{"formula": "rock-salt SeYb", "xc": "B3LYP", "isotropic shear modulus [GPa]": 34.4, "Young's modulus (isotropic average) [GPa]": 82.4, "orientation-averaged Poisson's ratio": 0.200, "C11 [GPa]": 105, "C12 [GPa]": 16.1, "C13 [GPa]": 16.1}
{"formula": "orthorhombic Ga6RhRu5", "sg": "Immm, orthorhombic", "xc": "r2SCAN", "C11 [GPa]": 365, "C12 [GPa]": 171, "C13 [GPa]": 134, "C22 [GPa]": 329, "C23 [GPa]": 173, "C33 [GPa]": 364}
{"formula": "orthorhombic CrIr2Mo", "sg": "Pmm2, orthorhombic", "xc": "r2SCAN", "nearest-neighbour Cr–Ir distance [Å]": 2.66, "nearest-neighbour Mo–Ir distance [Å]": 2.67}
{"formula": "hexagonal Sb3SiZr5", "sg": "P6_3/mcm, hexagonal", "xc": "r2SCAN", "relative increase in electrical resistivity with temperature at 300 K [% per K]": 0.37, "ρ(77 K) [uOhm cm]": 8.4, "8 nm wire resistivity at 300 K along the best of three axes [uOhm cm]": 62, "current-weighted MFP at 300 K [nm]": 5.6, "τ_Drude (300 K) [fs]": 13, "electron thermal conductivity ke at 300 K (WF law) [W/m·K]": 13}
{"formula": "rhombohedral ordered K0.5Na0.5HgBr3", "sg": "R-3, rhombohedral", "xc": "r2SCAN with spin–orbit coupling", "r²SCAN energy gap with spin-orbit interaction [eV]": 2.71}
{"formula": "zinc-blende BN", "case": "Be incorporated on the B sublattice (Be_B)", "xc": "DD-RSH-CAM", "remark": "further charges may be stable", "zero-phonon transition energy for electron capture by the q = 0 defect [eV]": 5.89, "structural relaxation energy after a defect of charge 0 captures an electron [eV]": 0.30, "mean phonon energy ħω for electron capture at q = 0 [meV]": 136, "lower bound to the Huang-Rhys S factor for electron capture at a centre in charge state 0": 2.2, "classical barrier for nonradiative electron capture in the 0 charge state [eV]": 25.88, "luminescence peak if a centre of charge 0 captures an electron radiatively [eV]": 5.58}
{"formula": "AuInBiAs", "sg": "P-3m1", "xc": "optB86b-vdW", "net magnetic moment μ [Bohr magnetons per atom]": 0.00}
{"formula": "monoclinic CrFO4S", "sg": "C2/c, monoclinic", "xc": "r2SCAN+U", "density of states effective mass for electrons [mₑ]": 2.7, "effective density of states in the conduction band at 300 K [cm⁻³]": 1.1e+20, "separation between the lowest conduction band and the next one of the same spin [eV]": 0.09, "mh* [mₑ]": 5.4, "hole density-of-states effective mass [mₑ]": 10, "Nv at 300 K [cm⁻³]": 8.1e+20}
{"formula": "orthorhombic Al3NiRh", "sg": "Cmcm, orthorhombic", "xc": "PBEsol", "speed of sound (longitudinal, polycrystalline) [km s⁻¹]": 6.101, "aggregate shear-wave velocity VS [km s⁻¹]": 2.815, "Debye temperature from elastic constants [K]": 400.1}
{"formula": "ScGeMoO6", "sg": "P42nm", "case": "at 300 K", "xc": "r2SCAN+U", "50% thermal conductivity accumulation frequency [cm-1]": 91, "90% thermal conductivity accumulation frequency [cm-1]": 240}
{"formula": "ordered Hf0.5Zr0.5O2", "sg": "Pc, monoclinic", "case": "under biaxial strain of -0.5% in the (001) plane", "xc": "PBEsol", "low-frequency dielectric constant": 23.6, "measured": "Hf0.5Zr0.5O2 (alloy, mixed orthorhombic/tetragonal): static permittivity = 61 (298 K, 10 nm ALD film, oxygen-deficient (0.1 s ozone dose), 1 kHz, zero bias, small-signal capacitance)"}
{"formula": "rhombohedral ordered MoS0.5SeTe0.5", "sg": "R3m, rhombohedral", "case": "under biaxial strain of -1.2% in the (0001) plane", "xc": "r2SCAN+D3(BJ)", "volume [Å3/atom]": 20.5}
{"formula": "Ba2Cu7Al12", "sg": "P-6", "xc": "r2SCAN", "ΔEf [eV per atom]": -0.20}
{"formula": "SnNbF7", "sg": "P21/m", "case": "holes", "xc": "HSE06 with spin–orbit coupling", "Seebeck coefficient α for a doping density of 1e+18/cm³ at 900 K [uV/K]": 815, "Seebeck coefficient α for a doping density of 1e+19/cm³ at 900 K [uV/K]": 616, "Seebeck coefficient α for a doping density of 1e+20/cm³ at 900 K [uV/K]": 418, "Seebeck coefficient α for a doping density of 1e+21/cm³ at 900 K [uV/K]": 216}
{"formula": "Ti2InN (0001) contact on RbLaSe2 (0001)", "xc": "r2SCAN+rVV10 with HSE06 band edges", "remark": "this method failed a lab check: a barrier's change between two metals on one substrate", "n-SBH [eV]": 2.71, "p-SBH [eV]": 0.158}
{"formula": "Hf2S3Se", "sg": "P3m1", "case": "As substituting for S (site 1 of 3), 1 in 12", "xc": "vdW-DF2", "remark": "doubtful", "total spin moment per cell [μ_B]": 0.310, "maximum local spin moment [μ_B]": 0.123}